First-principles data

ordered Cs₀.₅Rb₀.₅CdP [P4mm] / PET-MAD-S 1.6+D3(BJ) (machine-learned potential) / lowest Γ-point phonon frequency excluding acoustic modes (imaginary reported as negative): 66.19 1/cm
HfLaNO₂ [I2₁2₁2₁] / PBEsol / atomic volume: 14 Å³/atom
C₁₀H₁₂Nd₂O₁₄ [P1̄] / r2SCAN+rVV10 / K0: 34 GPa
K2NiF4-type FeSr₂O₄ / r2SCAN+U / volume-normalised absorption cross-section of a small spherical particle in water over 400–700 nm: 8.6 μm²/μm³ / volume-normalised absorption cross-section of a small spherical particle in water over 700–1350 nm: 15 μm²/μm³